Co₃OF₅ (P-1, no. 2) by r²SCAN+U -> mean Bader basin volume (Co) 8.7 Å³, mean Bader basin volume (O) 13.0 Å³, mean Bader basin volume (F) 12.4 Å³
CaAlSiO4(OH) (P212121) by r²SCAN -> mean Bader basin volume (Ca) 11.1 Å³, mean Bader basin volume (Al) 3.2 Å³, mean Bader basin volume (H) 1.1 Å³, mean Bader basin volume (Si) 2.8 Å³, mean Bader basin volume (O) 13.4 Å³
Rb₂AmTe₃O₁₂ (R-3m, no. 166) by r²SCAN -> mean Bader basin volume (Rb) 29.9 Å³, mean Bader basin volume (Am) 15.7 Å³, mean Bader basin volume (Te) 8.5 Å³, mean Bader basin volume (O) 15.6 Å³
Fr3Sb2Br9 (P-3m1) by r²SCAN+rVV10 -> mean Bader basin volume (Fr) 43.8 Å³, mean Bader basin volume (Sb) 20.1 Å³, mean Bader basin volume (Br) 39.0 Å³
ZnZrO3 (R-3c) by r²SCAN -> mean Bader basin volume (Zn) 10.6 Å³, mean Bader basin volume (Zr) 10.0 Å³, mean Bader basin volume (O) 13.2 Å³
La2RuPt3Al4 (P-4m2) by r²SCAN -> mean Bader basin volume (La) 21.0 Å³, mean Bader basin volume (Ru) 24.5 Å³, mean Bader basin volume (Pt) 32.2 Å³, mean Bader basin volume (Al) 7.4 Å³
C6H7AuN4 (P-1) by r²SCAN+rVV10 -> mean Bader basin volume (Au) 29.7 Å³, mean Bader basin volume (C) 10.3 Å³, mean Bader basin volume (N) 17.0 Å³, mean Bader basin volume (H) 5.2 Å³
Y₆Al₂CO (Fm-3m, no. 225) by r²SCAN -> mean Bader basin volume (Y) 17.7 Å³, mean Bader basin volume (Al) 41.6 Å³, mean Bader basin volume (C) 18.3 Å³, mean Bader basin volume (O) 13.3 Å³
Gd₂InGe₂ (P4/mbm, no. 127) by r²SCAN -> mean Bader basin volume (Gd) 19.1 Å³, mean Bader basin volume (In) 27.5 Å³, mean Bader basin volume (Ge) 25.4 Å³
Sc₆Sb₃As₂Se (C2/m, no. 12) by r²SCAN -> mean Bader basin volume (Sc) 11.7 Å³, mean Bader basin volume (Sb) 36.6 Å³, mean Bader basin volume (As) 31.7 Å³, mean Bader basin volume (Se) 30.8 Å³
MnFePd₃ (C2/m, no. 12) by r²SCAN -> mean Bader basin volume (Mn) 10.9 Å³, mean Bader basin volume (Fe) 11.3 Å³, mean Bader basin volume (Pd) 16.6 Å³
La₃Cr₂CmV₂O₁₂ (Pmm2, no. 25) by r²SCAN+U -> mean Bader basin volume (La) 17.4 Å³, mean Bader basin volume (Cr) 7.2 Å³, mean Bader basin volume (Cm) 16.7 Å³, mean Bader basin volume (V) 7.3 Å³, mean Bader basin volume (O) 11.5 Å³
Mg₃Zn₆Ga₅ (Pmmn, no. 59) by r²SCAN -> mean Bader basin volume (Mg) 6.9 Å³, mean Bader basin volume (Zn) 17.9 Å³, mean Bader basin volume (Ga) 21.9 Å³
Tl₄InCl₅ (I4, no. 79) by r²SCAN+rVV10 -> mean Bader basin volume (Tl) 31.2 Å³, mean Bader basin volume (In) 29.7 Å³, mean Bader basin volume (Cl) 30.8 Å³
NiCu (P-6m2) by r²SCAN -> mean Bader basin volume (Ni) 11.1 Å³, mean Bader basin volume (Cu) 10.7 Å³
Bi2CuIrO6 (P-1) by r²SCAN+U -> mean Bader basin volume (Bi) 17.0 Å³, mean Bader basin volume (Cu) 10.2 Å³, mean Bader basin volume (Ir) 12.0 Å³, mean Bader basin volume (O) 11.7 Å³
Ca₄Rh (Cmce, no. 64) by r²SCAN+rVV10 -> mean Bader basin volume (Ca) 27.9 Å³, mean Bader basin volume (Rh) 64.0 Å³
Mg2IrAl3 (R-3m) by r²SCAN -> mean Bader basin volume (Mg) 6.2 Å³, mean Bader basin volume (Ir) 45.1 Å³, mean Bader basin volume (Al) 14.0 Å³
In₂AlSe₄ (I-42m, no. 121) by r²SCAN+rVV10 -> mean Bader basin volume (In) 22.3 Å³, mean Bader basin volume (Al) 6.5 Å³, mean Bader basin volume (Se) 36.8 Å³
WMo₂Cr (F-43m, no. 216) by r²SCAN -> mean Bader basin volume (W) 17.2 Å³, mean Bader basin volume (Mo) 15.2 Å³, mean Bader basin volume (Cr) 11.3 Å³
arsenopyrite (FeAsS) by r²SCAN -> mean Bader basin volume (Fe) 9.7 Å³, mean Bader basin volume (As) 16.7 Å³, mean Bader basin volume (S) 16.2 Å³
Y₃AuAl₃Sn₂ (P-62m, no. 189) by r²SCAN -> mean Bader basin volume (Y) 16.8 Å³, mean Bader basin volume (Au) 33.5 Å³, mean Bader basin volume (Al) 15.7 Å³, mean Bader basin volume (Sn) 35.5 Å³
LaCoH₄ (Cmcm, no. 63) by r²SCAN -> mean Bader basin volume (La) 19.6 Å³, mean Bader basin volume (Co) 12.1 Å³, mean Bader basin volume (H) 6.4 Å³
NdMgPt (P-62m, no. 189) by r²SCAN -> mean Bader basin volume (Nd) 21.2 Å³, mean Bader basin volume (Mg) 7.7 Å³, mean Bader basin volume (Pt) 38.9 Å³
CaMgAgGe2 (I-4m2) by r²SCAN -> mean Bader basin volume (Ca) 14.9 Å³, mean Bader basin volume (Mg) 6.5 Å³, mean Bader basin volume (Ag) 24.6 Å³, mean Bader basin volume (Ge) 29.2 Å³
Cs₂AgAlSb₂ (Ibam, no. 72) by r²SCAN+rVV10 -> mean Bader basin volume (Cs) 39.4 Å³, mean Bader basin volume (Ag) 23.5 Å³, mean Bader basin volume (Al) 10.7 Å³, mean Bader basin volume (Sb) 44.2 Å³
YRhC₂ (Amm2, no. 38) by r²SCAN -> mean Bader basin volume (Y) 13.6 Å³, mean Bader basin volume (Rh) 17.9 Å³, mean Bader basin volume (C) 10.9 Å³
Ge(IO₃)₄ (P-1, no. 2) by r²SCAN+rVV10 -> mean Bader basin volume (Ge) 6.0 Å³, mean Bader basin volume (I) 15.7 Å³, mean Bader basin volume (O) 14.6 Å³
K₂Zn₃O₄ (C2/c, no. 15) by r²SCAN -> mean Bader basin volume (K) 18.8 Å³, mean Bader basin volume (Zn) 10.9 Å³, mean Bader basin volume (O) 15.0 Å³
Ag₄Al (P2₁3, no. 198) by r²SCAN -> mean Bader basin volume (Ag) 18.6 Å³, mean Bader basin volume (Al) 9.9 Å³
YPtCuGe₂ (I-4m2, no. 119) by r²SCAN -> mean Bader basin volume (Y) 15.7 Å³, mean Bader basin volume (Pt) 22.4 Å³, mean Bader basin volume (Cu) 13.5 Å³, mean Bader basin volume (Ge) 18.1 Å³
V₄Mn₂Ga₃C₃ (C2/c, no. 15) by r²SCAN -> mean Bader basin volume (V) 9.3 Å³, mean Bader basin volume (Mn) 10.4 Å³, mean Bader basin volume (Ga) 17.3 Å³, mean Bader basin volume (C) 10.3 Å³